{"formula": "MgZn₃Se₄", "sg": "P3m1, No. 156", "xc": "DFT-r2SCAN", "average volume per atom [A^3/atom]": 23.6}
{"formula": "ZnSc₂Hf", "sg": "P4/mmm, No. 123", "xc": "DFT-PBEsol", "min. optical phonon freq. at Γ (imag. as negative) [cm⁻¹]": 108.5, "300 K lattice-scattering resistivity in the basal plane [μΩ cm]": 67.95, "phonon-limited electrical resistivity ρ_c at 300 K [μΩ cm]": 124.8, "λ_e-ph": 0.873, "electron mean free path at 300 K [nm]": 2.246}
{"formula": "Zr6IrIn2", "sg": "P-62m", "xc": "DFT-r2SCAN", "volume-normalised absorption cross-section of a small spherical particle in water over 400–700 nm [μm²/μm³]": 15, "volume-normalised absorption cross-section of a small spherical particle in water over 700–1350 nm [μm²/μm³]": 5.6}
{"formula": "Mg₂Sc₆O", "sg": "Fm3̄m, No. 225", "case": "-1.2% (001) biaxial strain", "xc": "DFT-HSE06", "theoretical energy band gap [eV]": 0.00}
{"formula": "In₂CrF₆", "sg": "P1̄, No. 2", "xc": "r2SCAN+U", "Curie–Weiss temperature [K]": -2.7}
{"formula": "Y3FeSn3", "sg": "C2/m", "xc": "DFT-r2SCAN", "d_NN(Fe–Sn) [Å]": 2.59, "minimum Sn–Sn interatomic distance [Å]": 3.00, "d_NN(Y–Sn) [Å]": 3.06}
{"formula": "BaRh₃Ga₂", "sg": "P6/mmm, No. 191", "xc": "SevenNet-0 (machine-learned potential)", "elastic tensor component C44 [GPa]": 52.23, "polycrystalline Poisson's ratio ν (Hill average)": 0.333, "v_L (polycrystal) [km s⁻¹]": 4.276, "v_t (polycrystal) [km s⁻¹]": 2.140, "elastic Debye temperature θ_D [K]": 267.9}
{"formula": "interface between Cr(110) and MgTiO₃(101̄4)", "xc": "r2SCAN+rVV10", "interlayer distance at the interface [Å]": 1.25}
{"formula": "Ba₃YRhO₆", "sg": "R3̄c, No. 167", "xc": "r2SCAN shifted to the HSE06 gap", "RI at 589 nm (polarization ⊥ c)": 2.12, "c-axis refractive index at 589 nm": 2.23}
{"formula": "CdIn₂GeAs₄", "sg": "I4̄2m, No. 121", "case": "antisite cadmium on the indium sublattice (Cd_In), growth conditions most conducive to defect formation", "xc": "r2SCAN+rVV10 with HSE06 band edges", "charge-state 0 formation energy (E_F at the VB maximum) [eV]": 0.63, "charge-state -1 formation energy (E_F at the VB maximum) [eV]": 0.65}
{"formula": "NdFe₁₂B₆", "sg": "R3̄m, No. 166", "xc": "DFT-r2SCAN", "Bader volume averaged over Nd sites [Å^3]": 17.9, "Bader volume averaged over Fe sites [Å^3]": 10.7, "Bader volume averaged over B sites [Å^3]": 9.3}
{"formula": "Ta₂O₃", "sg": "R3̄, No. 148", "xc": "DFT-r2SCAN", "formation energy [eV per atom]": -2.60}
{"formula": "Ba₂Ni(BO₃)₂", "sg": "R3̄m, No. 166", "xc": "r2SCAN+U shifted to the HSE06 gap", "RI at 589 nm (polarization ⊥ c)": 1.88, "c-axis refractive index at 589 nm": 1.78}
{"formula": "1T-TiSe₂", "xc": "r2SCAN+rVV10", "density of electronic states at ε_F [per eV per atom]": 0.18}
{"formula": "KPb2Cl5", "sg": "P21/c", "xc": "optB86b-vdW", "remark": "it relaxed far from the starting structure", "bulk modulus B [GPa]": 27}
{"formula": "Mg₈Zn₃Ga₂", "sg": "Cmmm, No. 65", "xc": "DFT-r2SCAN", "formation energy [eV per atom]": -0.06}
{"formula": "ScAlCr2O6", "sg": "R3", "case": "at 600 K", "xc": "r2SCAN+U", "lattice thermal conductivity along the a axis [W m-1 K-1]": 9.0, "lattice thermal conductivity along the b axis [W m-1 K-1]": 9.0, "c-axis lattice thermal conductivity [W m-1 K-1]": 9.2}
{"formula": "K₄Cu₄SeS₃", "sg": "Imm2, No. 44", "case": "(010) biaxial strain, ε_∥ = +2.4%, ε_⊥ = 0", "xc": "DFT-HSE06", "min. optical phonon freq. at Γ (imag. as negative) [cm⁻¹]": 54.40}
{"formula": "BaSrReN₃", "sg": "P6₃/mmc, No. 194", "xc": "DFT-r2SCAN", "energy above the hull (EAH) [meV per atom]": 0.0, "cohesive energy [eV per atom]": 5.25, "ρ [g/cm³]": 6.03, "formation energy E_f calculated with spin–orbit coupling (SOC) [eV per atom]": -0.953}
{"formula": "MgTe₂O₅(001)/Sr₃BiN(110) interface", "xc": "r2SCAN+rVV10 with HSE06 band edges", "valence-band offset (MgTe₂O₅ minus Sr₃BiN) [eV]": -2.34, "conduction-band offset (MgTe₂O₅ minus Sr₃BiN) [eV]": 0.21}
{"formula": "Ruddlesden-Popper K₃Zn₂F₇", "case": "lithium-for-zinc substitution (Li_Zn), growth conditions most conducive to defect formation", "xc": "r2SCAN with HSE06 band edges", "remark": "further charges may be stable", "defect formation energy E^f for a mid-gap Fermi level [eV]": -1.58}
{"formula": "La2W2Si2C", "sg": "C2/m", "xc": "DFT-r2SCAN", "11 component of the elastic stiffness tensor in Voigt notation [GPa]": 256, "12 component of the elastic stiffness tensor in Voigt notation [GPa]": 116, "13 component of the elastic stiffness tensor in Voigt notation [GPa]": 55.6, "22 component of the elastic stiffness tensor in Voigt notation [GPa]": 187, "23 component of the elastic stiffness tensor in Voigt notation [GPa]": 74.2, "33 component of the elastic stiffness tensor in Voigt notation [GPa]": 197}
{"formula": "rock-salt LuBi", "sg": "Fm3̄m, No. 225", "case": "-1% uniaxial strain parallel to [001]", "xc": "rev-vdW-DF2", "average DOS within approximately ±0.2 eV of the Fermi level [states/eV per atom]": 0.149, "strain energy [meV per atom]": 1.290, "uniaxial stress (tension positive) [GPa]": -1.449}
{"formula": "Cs2Li2NbTe4", "sg": "C222", "xc": "DFT-HSE06", "highest Nb on-site moment magnitude within atom-centered spheres [μB]": 0.69}